We ran DFT (r2SCAN) on the orthorhombic ScAgAl₂ (101) surface [#62] and found that its γ_surf is 1.46 J/m2. We ran DFT (r2SCAN) on the tetragonal PtCu (201) surface [#123] and found that its γ_surf is 1.87 J/m2. When the tetragonal TiCuGeSi (100) surface [#129] (film thickness 9.0 Å) is calculated with hybrid DFT (HSE06) (remark: doubtful: it includes the strain energy of another functional's geometry), the γ_surf is 2.01 J/m2. We ran DFT (r2SCAN) on the monoclinic Ti₃TaOs₅Ge (301̄) surface [#11] and found that its γ_surf is 2.65 J/m2. When the (01-11) surface of Hf2N [P-3m1] is calculated with DFT (r2SCAN), the γ_surf is 1.81 J/m2. When the cubic Bi₄Si₃Se₁₂ (110) surface [#220] is calculated with DFT (r2SCAN) (remark: perhaps lowered by a distortion), the γ_surf is 0.10 J/m2. We ran CHGNet 0.3.0 (machine-learned potential) on the hexagonal MnPt₃ (0001) surface [#194] (film thickness 4.5 Å) and found that its γ_surf is 0.80 J/m2. When the orthorhombic Al₂AsSb (010) surface [#26] (film thickness 7.2 Å) is calculated with hybrid DFT (HSE06), the γ_surf is 0.58 J/m2. When the tetragonal BaAgSeF (102) surface [#129] (terminated by AgF over Se) is calculated with DFT (r2SCAN), the γ_surf is 0.45 J/m2. When the tetragonal Hf₄MoPd₃ (110) surface [#123] (film thickness 11.5 Å) is calculated with vdW-DF-cx (remark: doubtful: it includes the strain energy of another functional's geometry), the γ_surf is 2.18 J/m2. When the β-europium(II) orthosilicate (110) surface is calculated with DFT (r2SCAN), the γ_surf is 0.84 J/m2. When the hexagonal TiNiGa (101̄0) surface [#189] (film thickness 5.8 Å) is calculated with SevenNet-0 (machine-learned potential), the γ_surf is 1.82 J/m2. We ran r2SCAN+rVV10 on the rhombohedral TlGdTe₂ (0001) surface [#166] (terminated by half a plane of Tl over Te) and found that its γ_surf is 0.32 J/m2. We ran DFT (r2SCAN) on the hexagonal ZrTiMn₃Si (112̄3) surface [#186] and found that its γ_surf is 2.16 J/m2. When the (110) surface of zircon-type ScVO4 [I41/amd] is calculated with DFT (r2SCAN), the γ_surf is 0.85 J/m2. When the orthorhombic YTcRu (211) surface [#74] is calculated with DFT (r2SCAN), the γ_surf is 2.00 J/m2.